First-principles data

crystal  space group  method  result
Y2Ni3PtSi4  P-4m2  DFT-r2SCAN  D(E<sub>F</sub>) with spin-orbit interaction 0.40 per eV per atom; spin-orbit-corrected cohesive energy E<sub>coh</sub> 5.51 eV/atom
As<sub>2</sub>AuGe  I-42d  DFT-r2SCAN  D(E<sub>F</sub>) with spin-orbit interaction 0.41 per eV per atom
Pd<sub>5</sub>Pt<sub>5</sub>Zn<sub>2</sub>  C2/m  DFT-r2SCAN  D(E<sub>F</sub>) with spin-orbit interaction 0.94 per eV per atom
Mg<sub>3</sub>Pt<sub>12</sub>Y  P4/mmm  DFT-r2SCAN  D(E<sub>F</sub>) with spin-orbit interaction 0.94 per eV per atom; spin-orbit-corrected cohesive energy E<sub>coh</sub> 5.13 eV/atom
Ca3MgSn12  P4/mmm  DFT-r2SCAN  D(E<sub>F</sub>) with spin-orbit interaction 0.33 per eV per atom
Ag<sub>2</sub>Bi<sub>2</sub>In  P2<sub>1</sub>/m  r2SCAN+rVV10  D(E<sub>F</sub>) with spin-orbit interaction 0.36 per eV per atom
AuCa<sub>2</sub>Pt  Amm2  DFT-r2SCAN  D(E<sub>F</sub>) with spin-orbit interaction 0.36 per eV per atom
AuIn  Cmcm  DFT-r2SCAN  D(E<sub>F</sub>) with spin-orbit interaction 0.29 per eV per atom
Fe<sub>4</sub>HfZr  F-43m  DFT-r2SCAN  D(E<sub>F</sub>) with spin-orbit interaction 0.56 per eV per atom; spin-orbit-corrected cohesive energy E<sub>coh</sub> 5.23 eV/atom
HfRh4Zn2Ga  P4/mmm  DFT-r2SCAN  D(E<sub>F</sub>) with spin-orbit interaction 0.20 per eV per atom
CaLa2ScBi4  P2/m  r2SCAN+rVV10  D(E<sub>F</sub>) with spin-orbit interaction 0.40 per eV per atom
RhSn  P6<sub>3</sub>/mmc  DFT-r2SCAN  D(E<sub>F</sub>) with spin-orbit interaction 0.36 per eV per atom
LaMo6Te8  R-3  r2SCAN+rVV10  D(E<sub>F</sub>) with spin-orbit interaction 0.57 per eV per atom
LuNiOsSi2  I-4m2  DFT-r2SCAN  D(E<sub>F</sub>) with spin-orbit interaction 0.36 per eV per atom; spin-orbit-corrected cohesive energy E<sub>coh</sub> 5.95 eV/atom
KOs2O6  Fd-3m  DFT-r2SCAN  D(E<sub>F</sub>) with spin-orbit interaction 0.33 per eV per atom; spin-orbit-corrected cohesive energy E<sub>coh</sub> 5.04 eV/atom
WIrB4  P-6m2  DFT-r2SCAN  D(E<sub>F</sub>) with spin-orbit interaction 0.30 per eV per atom; spin-orbit-corrected cohesive energy E<sub>coh</sub> 6.69 eV/atom
Ga<sub>3</sub>Hf<sub>4</sub>Pd  Pmm2  DFT-r2SCAN  D(E<sub>F</sub>) with spin-orbit interaction 0.58 per eV per atom
Bi<sub>2</sub>O<sub>8</sub>TaY  Cmmm  DFT-r2SCAN  D(E<sub>F</sub>) with spin-orbit interaction 0.23 per eV per atom
CePuAl4  F-43m  DFT-r2SCAN  D(E<sub>F</sub>) with spin-orbit interaction 0.91 per eV per atom
Ba<sub>6</sub>NiPt<sub>2</sub>  C2/m  r2SCAN+rVV10  D(E<sub>F</sub>) with spin-orbit interaction 0.47 per eV per atom
MnTe<sub>2</sub>  P-3m1  r2SCAN+rVV10  D(E<sub>F</sub>) with spin-orbit interaction 0.39 per eV per atom
AuCaPdSi<sub>2</sub>  I-4m2  DFT-r2SCAN  D(E<sub>F</sub>) with spin-orbit interaction 0.39 per eV per atom
AgMg<sub>2</sub>Sn  P2<sub>1</sub>/m  DFT-r2SCAN  D(E<sub>F</sub>) with spin-orbit interaction 0.26 per eV per atom
YbMg2Cu9  P63/mmc  DFT-r2SCAN  D(E<sub>F</sub>) with spin-orbit interaction 0.54 per eV per atom